DFT results

HSEsol gives Sr3Al2O6 (I4/mmm) a computed largest spacing between adjacent energy levels near the Fermi level of 3.578 eV and a computed energy gap between occupied and unoccupied states of 3.578 eV. Experiment gives Sr3Al2O6 (Pa-3) a band gap of 6.3 eV.
r²SCAN gives Hf6ON (R-3) a ħω_p of 2.61 eV, an RMS Fermi velocity of 3.58 ×10⁵ m/s, a ρ·λ of 26.5 ×10⁻¹⁶ Ω m², a minimum plasma frequency of 2.27 eV, a largest principal value of ωp of 3.18 eV and a ρλ product along the best axis of 19.1 ×10⁻¹⁶ Ω m².
r²SCAN gives V2NiSi (P4/mmm) (remark: elastically unstable) an elastic tensor component C11 of 191 GPa, an elastic tensor component C12 of 217 GPa, an elastic tensor component C13 of 130 GPa, an elastic tensor component C33 of 317 GPa, an elastic tensor component C44 of 128 GPa and an elastic tensor component C66 of 120 GPa.
HSE06 + spin-orbit coupling predicts that electrons as charge carriers in RbScCr2O8 (C2/m) has a thermoelectric power at 600 K and a carrier density of 1e+18 cm⁻³ of -677 μV/K, a thermoelectric power at 600 K and a carrier density of 1e+19 cm⁻³ of -479 μV/K, a thermoelectric power at 600 K and a carrier density of 1e+20 cm⁻³ of -285 μV/K and a thermoelectric power at 600 K and a carrier density of 1e+21 cm⁻³ of -126 μV/K.
r²SCAN+rVV10 with HSE06 band edges gives P213 RuSi(100) on P-3m1 SrMg2Bi2(10-11) a VBM of RuSi relative to SrMg2Bi2 of -0.53 eV and a CBM of RuSi relative to SrMg2Bi2 of -0.40 eV.
r²SCAN+D4 gives Eu (Im-3m) a compressional wave velocity vp of 2.21 km s⁻¹, a shear sound velocity of 1.29 km s⁻¹ and a Debye temperature TD of 118 K. As measured, Eu (bcc, Im-3m) has a Debye temperature of 127 K.
r²SCAN gives Zr3Cu5 (P1) (remark: the magnetic order is undecided) a net spin moment of 0.06 μ_B/atom.
r²SCAN+rVV10 gives CoPSe (Pbca) a compression modulus of 146 GPa.
r²SCAN predicts that Zr3TiIn2 (Cmmm) has a Zr-4d N(EF) per eV per Zr atom of 0.90, a Ti-3d N(EF) per eV per Ti atom of 0.82, an In-5s N(EF) per eV per In atom of 0.020 and an In-5p N(EF) per eV per In atom of 0.32.
r²SCAN gives ZrTiTa2 (F-43m) a reflectivity for light of wavelength 450 nm of 44 %, a reflectivity for light of wavelength 550 nm of 41 %, a reflectivity for light of wavelength 633 nm of 52 % and a reflectivity for light of wavelength 650 nm of 55 %.
r²SCAN gives AgZn6Ga2 (Immm) a small-sphere absorption in water over the 400–700 nm range of 7.8 μm²/μm³ and a small-sphere absorption in water over the 700–1350 nm range of 3.3 μm²/μm³.
r²SCAN predicts that Na2Mo2O7 (Cmce) (at 300 K) has a percentage ratio of third-order to harmonic forces under classical thermal sampling of 15, a % of heat-carrying phonon scattering from 4ph processes of 14 and a percentage of κ_lat carried by phonon coherences of 26.
r²SCAN+rVV10 predicts that I4_1/amd yttrium disilicide (001) grown on Fm-3m cesium hexachloroplatinate (110) has a shortest nearest-neighbour distance across the interface of 2.72 angstrom and an interfacial dipole shift of -0.679 eV.
r²SCAN+U predicts that Cu3Fe4V6O24 (P-1) has a nearest-neighbour V–O distance of 1.64 angstrom, a nearest-neighbour Fe–O distance of 1.87 angstrom and a nearest-neighbour Cu–O distance of 1.91 angstrom.
r²SCAN+rVV10 gives Cu2P8Se3I2 (Pbcm) an energy above the hull (EAH) of 0.0 meV per atom, an energy of cohesion of 3.32 eV atom⁻¹, a calculated density of 3.70 g/cm³ and a SOC-corrected formation energy of -0.145 eV atom⁻¹.
r²SCAN predicts that CuZnSe2 (P3m1) has an average volume per atom of 21.4 Å³ per atom.